Simulation summary

TiSi2-type Al₂Ru, cadmium incorporated on the ruthenium sublattice (Cd_Ru), substitution level 1/8
functional: HSE06
remark: doubtful: it includes the strain energy of another functional's geometry
substitutional energy: 5.32 eV

CuPd3O6 (P1)
functional: r²SCAN+U
Weiss temperature θ_W: 8.4 K

(100) Co₄Fe₅Ge surface (#12), 5.7 Å slab
functional: r2SCAN
net magnetization: 2.14 μ_B/atom

BaCeW2N6 (Amm2)
functional: r2SCAN
hull distance: 0.0 meV/atom
cohesive energy E_c: 6.11 eV/atom
ρ: 8.61 g/cm3
formation enthalpy with spin-orbit coupling: -1.028 eV/atom

(110) Sc₄ZnZr surface (#123), 9.1 Å slab
functional: PBEsol
density of states N(E) averaged over approximately E_F ± 0.2 eV: 1.546 states/eV per atom

Fe₄P₄V₅ (#87)
functional: r2SCAN
DOS(E_F): 0.42 per eV per atom

I4̄2d ZnSnAs₂ (110) covered by R3m MoS₂ (0001)
functional: r²SCAN+rVV10
interfacial work of separation: 0.26 J/m^2
smallest cross-interface atomic separation: 3.21 angstrom
interfacial dipole: 0.13 eV

CuInSnSe4 (I-4), 119Sn Mössbauer spectrum
functional: r²SCAN+rVV10
Sn IS vs. CaSnO₃ or SnO₂: 1.74 mm/s
Sn quadrupole splitting: -0.06 mm/s
main component V_zz of the EFG tensor at Sn: 0.72 ×10²¹ V/m²
quadrupole asymmetry parameter for tin: 0.00

Ca₂La₃N₆Np (#2)
functional: r2SCAN
net magnetization: 0.17 μ_B/atom

Be₃Se₄Zn (#215), zinc monovacancy (V_Zn)
functional: HSE06
(0/−1) charge transition level above the VBM: 0.69 eV
(0/−1) charge transition level below the CBM: 2.87 eV
(−1/−2) charge transition level above the VBM: 1.10 eV
(−1/−2) charge transition level below the CBM: 2.46 eV

CeClTe (#62)
functional: r²SCAN+rVV10
bulk modulus B: 62 GPa

Cl₆LiReTl (#163)
functional: HSE06
calculated smallest direct gap: 2.82 eV

Hg₄Se₃Te (#160), +2.4% biaxial strain parallel to (112̄0), zero out-of-plane strain
functional: r2SCAN
softest optical mode frequency at q = 0 (negative if unstable): 18.47 cm⁻¹

molybdenum(III) oxide (Mo₂O₃) (#167), temp. 600 K
functional: r²SCAN+U
lattice thermal conductivity (k_L): 13 W/m-K
κ_lat without phonon-isotope scattering: 13 W/m-K
κ_lat (grain size 100 nm): 8.4 W/m-K
lattice component of thermal diffusivity: 4.1 mm²/s
isochoric volumetric heat capacity: 3.20 MJ/(m³ K)
heat-capacity-weighted mean anharmonic linewidth relative to frequency (%): 1.9

manganese aluminate spinel
functional: optB86b-vdW
formation energy from the elements: -2.75 eV/atom
measured: formation enthalpy -2100 kJ/mol (298 K)

NiZnSb (F-43m), interstitial Se
functional: r2SCAN
remark: with one Ni atom pushed out of its site, with the framework broken
Se binding energy (one added atom): -2.30 eV

Sr6NiAu2 (R-3)
functional: r2SCAN
DOS(E_F): 0.59 per eV per atom

Ba₃In₂P₄ (#15), potassium incorporated on the barium sublattice (K_Ba), Wyck. 8f, x/a = 0.12, y/b = 0.37, z/c = 0.54
functional: DD-RSH-CAM
(0/−1) charge transition level above the VBM: 0.02 eV
(0/−1) charge transition level below the CBM: 1.90 eV

ZnₓCd₁₋ₓS (x = 0.5625)/Ge heterojunction (substrate: Ge(110))
functional: HSE06+SOC
remark: this method failed a lab check: barrier for electrons
conduction band lineup (second layer measured from the first layer): 0.181 eV

InScY₆ (#123)
functional: r2SCAN
net magnetization: 0.00 μ_B/atom

TiVB2 (Pmc21), 1 + 1 superlattice
functional: LAK
density of states N(E) averaged over approximately E_F ± 0.4 eV: 0.390 states/eV per atom

CuMg₃Ni₂ (#164)
functional: PBEsol
formation energy from the elements: -0.08 eV/atom

LaLiO₆RaTe (#216)
functional: r2SCAN
number of electrons in occupied 5p states per Te atom: 1.2
centroid of the occupied Te 5p PDOS (E_VBM = 0): -4.75 eV
number of electrons in occupied 2p states per O atom: 5.1
centroid of the occupied O 2p PDOS (E_VBM = 0): -1.81 eV

Al₂B₂F₂O₆Sn (#141), nitrogen incorporated on the oxygen sublattice (N_O), Wyckoff site 16h, x = 0, y = 0.01, z = 0.88, growth conditions giving the lowest defect formation energy
functional: r²SCAN with HSE06 band edges
remark: further charges may be stable
defect formation enthalpy with the Fermi energy at midgap: 1.87 eV

HfMgPdRh (#216)
functional: r2SCAN
Hf 5d projected DOS at the Fermi level (states/eV per Hf atom): 0.69
Rh 4d projected DOS at the Fermi level (states/eV per Rh atom): 0.40
Pd 4d projected DOS at the Fermi level (states/eV per Pd atom): 0.25

RaGdSi4N7 (P63mc)
functional: r2SCAN
number of electrons in occupied 2p states per N atom: 4.5
centroid of the occupied N 2p PDOS (E_VBM = 0): -3.10 eV

AlHf₂N MAX phase, neutral aluminum monovacancy (V_Al)
functional: r2SCAN
vacancy-induced Δμ_tot: 0.00 μB

MoSnTi (#139)
functional: r2SCAN
G-modulus: 44.0 GPa
elastic modulus: 118 GPa
Poisson ratio (ν): 0.34
ρ: 7.63 g/cm3
hydrostatic bulk modulus: 126 GPa

Sb₃₁Ge₅Te₄₁S₂₃ glass
functional: r²SCAN+rVV10
remark: a learned potential made the glass
mass density: 5.197 g/cm3
Young's modulus E: 22.458 GPa
average coordination number: 2.593
bond length (mean): 2.711 angstrom
E_form: -0.071 eV/atom

Ba2GeTe2Se2 (P21/m)
functional: r²SCAN+rVV10
c_V(298 K): 0.222 kJ/(kg K)

AlCNbTi (#186)
functional: r2SCAN
main component V_zz of the EFG tensor at C: 0.17 ×10²¹ V/m²
quadrupole asymmetry parameter for carbon: 0.00

diamond-cubic Ge (Fd-3m)
functional: HSE06+SOC
intrinsic Seebeck coefficient at 600 K: -312 μV/K
intrinsic Seebeck coefficient at 900 K: -218 μV/K